{"formula": "ZnRh4Mn3", "sg": "Pmmm", "xc": "r²SCAN", "elastic stiffness constant C11 [GPa]": 265, "elastic stiffness constant C12 [GPa]": 150, "elastic stiffness constant C13 [GPa]": 143, "elastic stiffness constant C22 [GPa]": 306, "elastic stiffness constant C23 [GPa]": 93.8, "elastic stiffness constant C33 [GPa]": 299}
{"formula": "La2NiPt6Ge", "sg": "C2/m", "xc": "r²SCAN", "ratio of absorption cross-section to particle volume for a small sphere suspended in water at wavelengths of 400 to 700 nm [μm²/μm³]": 15, "ratio of absorption cross-section to particle volume for a small sphere suspended in water at wavelengths of 700 to 1350 nm [μm²/μm³]": 3.9}
{"formula": "In3Pt2Sr2", "sg": "C2/m", "xc": "r²SCAN", "reflectivity at 450 nm [%]": 50, "reflectivity at 550 nm [%]": 54, "reflectivity at 633 nm [%]": 57, "reflectivity at 650 nm [%]": 57}
{"formula": "Ni3PtRu3Ge4", "sg": "P3m1", "case": "neutral antisite Pt on the Ni sublattice (site 2 of 3), 33 atoms per supercell", "xc": "r2SCAN+rVV10", "density of states within about 0.4 eV of the Fermi energy [states/eV per atom]": 0.660}
{"formula": "Fe8Sr12O27", "sg": "P-1", "xc": "HSE06", "calculated bandgap energy [eV]": 0.0}
{"formula": "YTaP2O12S", "sg": "Cc", "xc": "r²SCAN", "mean atomic volume [Å^3/atom]": 15}
{"formula": "VInO4", "case": "(001) thin film, slab thickness of about 7 Å", "xc": "PBEsol+DMFT", "largest paramagnetic-state d-shell local moment at long times [μB]": 0.000, "max. d-shell μ_inst [μB]": 1.471}
{"formula": "Bi4AgF13", "sg": "I-4", "xc": "r²SCAN", "mean atomic volume [Å^3/atom]": 14}
{"formula": "ZrAg2Cs2Se4", "sg": "C222", "xc": "r2SCAN+rVV10", "electron effective mass [m_0]": 0.63}
{"formula": "AuRh2Ti", "sg": "P4/mmm", "xc": "r²SCAN", "elastic stiffness constant C11 [GPa]": 327, "elastic stiffness constant C12 [GPa]": 162, "elastic stiffness constant C13 [GPa]": 175, "elastic stiffness constant C33 [GPa]": 326, "elastic stiffness constant C44 [GPa]": 145, "elastic stiffness constant C66 [GPa]": 134}
{"formula": "SrAu2Ga", "sg": "Pnma", "xc": "r²SCAN", "unscreened plasma frequency [eV]": 3.12, "√⟨v_F²⟩ [×10⁵ m/s]": 6.02, "ρ0λ product [×10⁻¹⁶ Ω m²]": 32.7, "lowest Drude plasma frequency [eV]": 2.01, "ωp,max [eV]": 4.03, "product of resistivity and electron mean free path along the most favourable axis [×10⁻¹⁶ Ω m²]": 21.5}
{"formula": "SnSc6SiO2", "sg": "Fm-3m", "xc": "WC", "mean atomic volume [Å^3/atom]": 16}
{"formula": "Rb3At2Br", "sg": "Immm", "xc": "r2SCAN+rVV10", "enthalpy of formation [eV/atom]": -1.7}
{"formula": "Cr2N", "sg": "P-31m", "xc": "r²SCAN", "298 K rms displacement ⟨u_c²⟩^(1/2) of chromium atoms [Å]": 0.061, "√⟨u_⊥c²⟩ of Cr at 298 K [Å]": 0.060, "298 K rms displacement ⟨u_c²⟩^(1/2) of nitrogen atoms [Å]": 0.066, "√⟨u_⊥c²⟩ of N at 298 K [Å]": 0.064}
{"formula": "Mn3Cu3Te8", "sg": "R-3m", "xc": "HSE06", "calculated bandgap energy [eV]": 0.0}
{"formula": "Zr6N", "sg": "P-31m", "xc": "r²SCAN", "298 K rms displacement ⟨u_c²⟩^(1/2) of zirconium atoms [Å]": 0.073, "√⟨u_⊥c²⟩ of Zr at 298 K [Å]": 0.074, "298 K rms displacement ⟨u_c²⟩^(1/2) of nitrogen atoms [Å]": 0.074, "√⟨u_⊥c²⟩ of N at 298 K [Å]": 0.074}